When HfMn$_3$ [P3m1] is calculated with r2SCAN, the unit cell volume is 186.7 Å³ and the number of atoms in the cell is 12.
When Rb$_3$Au$_2$Br [I4/mmm] is calculated with r2SCAN+rVV10, the unit cell volume is 481.8 Å³, the number of formula units Z is 2 and the volume per atom is 40.15 Å³.
We ran r2SCAN on strontium dialuminate [C2/c] and found that its conventional cell volume is 628.3 Å³ and its number of atoms in the cell is 48.
When CoPd7 [Fm-3m] is calculated with r2SCAN, the unit-cell volume is 468.5 Å³, the number of formula units Z is 4 and the volume per atom is 14.64 Å³.